Au2Ga2P2SbAs [P2] by DFT (r2SCAN) => softest optical mode frequency at q = 0 (negative if unstable) 44.77 cm-1
rhombohedral CuSnAsSe [R3m] by DFT (PBEsol) => softest optical mode frequency at q = 0 (negative if unstable) 40.81 cm-1
CsKOsO4 [I-4] by r2SCAN+D3(BJ) => softest optical mode frequency at q = 0 (negative if unstable) 59.89 cm-1, one-third of the trace of the high-frequency dielectric tensor 2.410, long-wavelength refractive index n_∞ averaged over polarisation directions 1.552
rhombohedral Te2As2S [R-3m], 4 GPa by rev-vdW-DF2 => softest optical mode frequency at q = 0 (negative if unstable) 58.36 cm-1, mean κ_lat (T = 300 K) 3.083 W/mK, in-plane (⊥ c) lattice thermal conductivity at 300 K 3.673 W/mK, lattice thermal conductivity parallel to c (300 K) 1.904 W/mK, orientation-averaged phonon thermal conductivity at 300 K for isotopically pure material 3.103 W/mK
MnPd2Pb [Fm-3m] by hybrid DFT (HSE06) => softest optical mode frequency at q = 0 (negative if unstable) 86.24 cm-1
TiPt2S3Se3 [P3m1] by rVV10 => softest optical mode frequency at q = 0 (negative if unstable) 22.86 cm-1
monoclinic Rb2AuCuSe2 [C2/m], +2% uniaxial deformation along [100] by DFT (r2SCAN) => softest optical mode frequency at q = 0 (negative if unstable) 28.34 cm-1, one-third of the trace of the high-frequency dielectric tensor 4.417, long-wavelength refractive index n_∞ averaged over polarisation directions 2.102
tetragonal Co5Al4Sn [P4/mmm] by MACE-MPA-0 (machine-learned potential) => softest optical mode frequency at q = 0 (negative if unstable) 81.89 cm-1
CaAu3SnGe [P-6m2] by DFT (r2SCAN) => softest optical mode frequency at q = 0 (negative if unstable) -39.83 cm-1
rhombohedral perovskite potassium metaniobate, +1% uniaxial deformation along [1-100] by DFT (r2SCAN) (remark: doubtful: the cells may differ in a second way, such as a distortion that only some of them made, so their differences needn't come from the stated change) => softest optical mode frequency at q = 0 (negative if unstable) 183.3 cm-1, mean κ_lat (T = 300 K) 8.842 W/mK, in-plane (⊥ c) lattice thermal conductivity at 300 K 8.631 W/mK, lattice thermal conductivity parallel to c (300 K) 9.264 W/mK, orientation-averaged phonon thermal conductivity at 300 K for isotopically pure material 8.893 W/mK; vs experiment: unstrained KNbO3 (orthorhombic, Amm2): thermal conductivity 4 W/(m K)
cubic perovskite calcium ferrate(IV) by DFT (r2SCAN) => softest optical mode frequency at q = 0 (negative if unstable) 127.8 cm-1
orthorhombic Hf2Zr2CN3 [Pmm2] by DFT (PBEsol) => softest optical mode frequency at q = 0 (negative if unstable) 125.2 cm-1, electron-phonon coupling parameter 0.554, 300 K electron mean free path 7.177 nm
TiIrAuCu [Pmmm] by PET-OMAD-S (machine-learned potential) => softest optical mode frequency at q = 0 (negative if unstable) 84.51 cm-1
Ga5PAs3Sb [R3m], +0.75% uniaxial strain along [11-20] by DFT (PBEsol) => softest optical mode frequency at q = 0 (negative if unstable) 37.53 cm-1
hexagonal CdMoN2 [P63mc], at the lattice parameters of ZnMoN2 by PET-OMat-S (machine-learned potential) => softest optical mode frequency at q = 0 (negative if unstable) -60.56 cm-1
orthorhombic Zr4Mo4Al3Ga [Amm2], -1.2% isotropic strain within the (001) plane by DFT (r2SCAN) => softest optical mode frequency at q = 0 (negative if unstable) 37.35 cm-1